{"formula": "CuHg2GaTe4", "sg": "I-42m", "xc": "r2SCAN+rVV10", "⟨V_Bader⟩(Cu) [Å3]": 17.4, "⟨V_Bader⟩(Hg) [Å3]": 29.1, "⟨V_Bader⟩(Ga) [Å3]": 18.7, "⟨V_Bader⟩(Te) [Å3]": 37.7}
{"formula": "Rb2CaSn2Se4", "sg": "C2/m", "xc": "HSE12s", "computed smallest direct gap [eV]": 1.214}
{"formula": "hexagonal GeSb4Te7", "sg": "P-3m1", "xc": "r2SCAN + spin-orbit coupling", "remark": "The undoped crystal's own electrons and holes change the coefficient by 10 μV/K or more up to 10¹⁸ per cm³ at 300 K, up to 10¹⁹ at 600 K and up to 10²⁰ at 900 K, and the second set's often at heavier doping and lower temperature too. Those values hang on the gap, and on giving electrons and holes the same relaxation time. r2SCAN usually makes a gap too narrow. HSE06 gives these bands a gap of 0.10 eV", "σa/τ (undoped, 600 K) [×10¹⁸ per Ω m s]": 2.1, "σa/τ (undoped, 900 K) [×10¹⁸ per Ω m s]": 4.8}
{"formula": "melt-quenched amorphous Hf0.85Zr0.15O2", "xc": "r2SCAN", "remark": "a learned potential made the glass", "dielectric constant κ (static)": 19.586}
{"formula": "tetragonal Ag2SrBaTe2F2", "sg": "P4mm, no. 99", "case": "lithium incorporated on the strontium sublattice (LiSr)", "xc": "r2SCAN with HSE06 band edges", "acceptor ionization energy (0/−) [eV]": 0.07, "acceptor level (0/−) below Ec [eV]": 2.22}
{"formula": "orthorhombic Ga2Zn2Hf", "sg": "Cmcm, no. 63", "xc": "r2SCAN", "elastic tensor component C11 [GPa]": 196, "elastic tensor component C12 [GPa]": 66.4, "elastic tensor component C13 [GPa]": 81.4, "elastic tensor component C22 [GPa]": 171, "elastic tensor component C23 [GPa]": 74.6, "elastic tensor component C33 [GPa]": 184}
{"formula": "La4Pt3Au", "sg": "Pmm2", "xc": "r2SCAN", "n(Au 5d) per atom summed over filled states": 9.5, "occupied Au 5d band centre relative to EF [eV]": -5.27}
{"formula": "trigonal GaHgTlF6", "sg": "P312, no. 149", "case": "vacant fluorine site (VF), defect formation energy minimized over growth conditions", "xc": "r2SCAN with HSE06 band edges", "remark": "further charges may be stable", "ΔEf(q = +1) with the Fermi energy at the VBM [eV]": -0.72}
{"formula": "trigonal Al3La6Se14", "sg": "P3, no. 143", "xc": "r2SCAN+rVV10", "electronic DOS at the Fermi energy [per eV per atom]": 0.33}
{"formula": "monoclinic PuMgCuSe3", "sg": "P21/m, no. 11", "xc": "r2SCAN", "μ0M [T]": 0.44}
{"formula": "monoclinic GaZnCsTe3", "sg": "C2/c, no. 15", "xc": "r2SCAN", "bulk modulus [GPa]": 24}
{"formula": "trigonal Ir2Si3", "sg": "P-3m1, no. 164", "xc": "PBEsol", "remark": "without LO-TO splitting", "highest Γ-point phonon frequency [1/cm]": 356}
{"formula": "triclinic Au2Pd8Ni", "sg": "P-1, no. 2", "xc": "r2SCAN", "m(Ni) [μB]": 1.28, "m(Au) [μB]": 0.04}
{"formula": "trigonal La3SeS2", "sg": "P-3m1, no. 164", "xc": "r2SCAN+SOC", "average volume per atom [A^3/atom]": 26.5}
{"formula": "AgCuAl2O4", "sg": "P-6m2", "case": "neutral Ag vacancy, Ag-rich", "xc": "r2SCAN", "formation enthalpy [eV]": 0.07}
{"formula": "orthorhombic ZnSr2O3", "sg": "Pnma, no. 62", "case": "praseodymium incorporated on the strontium sublattice (PrSr), 4c site (0.09, 0.25, 0.22)", "xc": "HSE06", "remark": "4f levels left out", "donor level (+/0) above Ev [eV]": 4.27, "donor ionization energy (+/0) [eV]": 0.03}